{"compound": "orthorhombic scandium zirconium nitride (ScZr2N2)", "space_group": "No. 71", "method": "r²SCAN", "optical reflectivity R at 450 nm [%]": 48, "optical reflectivity R at 550 nm [%]": 41, "optical reflectivity R at 633 nm [%]": 40, "optical reflectivity R at 650 nm [%]": 42}
{"compound": "tetragonal barium strontium iridium silicide (BaSrIr2Si2)", "space_group": "No. 99", "method": "r2SCAN+rVV10", "optical reflectivity R at 450 nm [%]": 31, "optical reflectivity R at 550 nm [%]": 41, "optical reflectivity R at 633 nm [%]": 43, "optical reflectivity R at 650 nm [%]": 46}
{"compound": "tetragonal Sr2PtZn4Ga3 intermetallic", "space_group": "No. 115", "method": "r²SCAN", "optical reflectivity R at 450 nm [%]": 55, "optical reflectivity R at 550 nm [%]": 65, "optical reflectivity R at 633 nm [%]": 61, "optical reflectivity R at 650 nm [%]": 61}
{"compound": "Ba2AgSb3", "space_group": "Fmmm", "method": "r2SCAN+rVV10", "optical reflectivity R at 450 nm [%]": 44, "optical reflectivity R at 550 nm [%]": 43, "optical reflectivity R at 633 nm [%]": 43, "optical reflectivity R at 650 nm [%]": 43}
{"compound": "tetragonal barium copper phosphide (BaCu2P2)", "space_group": "No. 139", "method": "r²SCAN", "optical reflectivity R at 450 nm [%]": 43, "optical reflectivity R at 550 nm [%]": 44, "optical reflectivity R at 633 nm [%]": 46, "optical reflectivity R at 650 nm [%]": 45}
{"compound": "tetragonal MgPt5Zn2 intermetallic", "space_group": "No. 139", "method": "r²SCAN", "optical reflectivity R at 450 nm [%]": 62, "optical reflectivity R at 550 nm [%]": 64, "optical reflectivity R at 633 nm [%]": 64, "optical reflectivity R at 650 nm [%]": 63}
{"compound": "orthorhombic ordered RhSb0.5As0.5", "space_group": "No. 26", "method": "r²SCAN", "optical reflectivity R at 450 nm [%]": 47, "optical reflectivity R at 550 nm [%]": 52, "optical reflectivity R at 633 nm [%]": 51, "optical reflectivity R at 650 nm [%]": 51}
{"compound": "monoclinic copper(I) sulfide", "space_group": "No. 4", "method": "r²SCAN", "optical reflectivity R at 450 nm [%]": 34, "optical reflectivity R at 550 nm [%]": 33, "optical reflectivity R at 633 nm [%]": 34, "optical reflectivity R at 650 nm [%]": 34}
{"compound": "tetragonal samarium platinum silicide (SmPtSi)", "space_group": "No. 109", "method": "r²SCAN", "optical reflectivity R at 450 nm [%]": 36, "optical reflectivity R at 550 nm [%]": 52, "optical reflectivity R at 633 nm [%]": 54, "optical reflectivity R at 650 nm [%]": 55}
{"compound": "orthorhombic ScSn2 intermetallic", "space_group": "No. 65", "method": "r²SCAN", "optical reflectivity R at 450 nm [%]": 58, "optical reflectivity R at 550 nm [%]": 60, "optical reflectivity R at 633 nm [%]": 59, "optical reflectivity R at 650 nm [%]": 60}
{"compound": "tetragonal Co3RuAl4 intermetallic", "space_group": "No. 123", "method": "r²SCAN", "optical reflectivity R at 450 nm [%]": 41, "optical reflectivity R at 550 nm [%]": 50, "optical reflectivity R at 633 nm [%]": 52, "optical reflectivity R at 650 nm [%]": 51}
{"compound": "triclinic C2H12FeN10O6", "space_group": "No. 2", "method": "r2SCAN+rVV10", "optical reflectivity R at 450 nm [%]": 17, "optical reflectivity R at 550 nm [%]": 11, "optical reflectivity R at 633 nm [%]": 9, "optical reflectivity R at 650 nm [%]": 9}
{"compound": "tetragonal lanthanum nickel zinc arsenide (La2Ni4ZnAs3)", "space_group": "No. 115", "method": "r²SCAN", "optical reflectivity R at 450 nm [%]": 43, "optical reflectivity R at 550 nm [%]": 44, "optical reflectivity R at 633 nm [%]": 42, "optical reflectivity R at 650 nm [%]": 43}
{"compound": "tetragonal MgIr3Ga2 intermetallic", "space_group": "No. 123", "method": "r²SCAN", "optical reflectivity R at 450 nm [%]": 45, "optical reflectivity R at 550 nm [%]": 46, "optical reflectivity R at 633 nm [%]": 47, "optical reflectivity R at 650 nm [%]": 48}
{"compound": "cubic CrMnFe2 intermetallic", "space_group": "No. 216", "method": "r²SCAN", "optical reflectivity R at 450 nm [%]": 57, "optical reflectivity R at 550 nm [%]": 54, "optical reflectivity R at 633 nm [%]": 62, "optical reflectivity R at 650 nm [%]": 62}
{"compound": "tetragonal strontium calcium indium nitride (Sr2Ca2In2N)", "space_group": "No. 141", "method": "r²SCAN", "optical reflectivity R at 450 nm [%]": 47, "optical reflectivity R at 550 nm [%]": 43, "optical reflectivity R at 633 nm [%]": 47, "optical reflectivity R at 650 nm [%]": 47}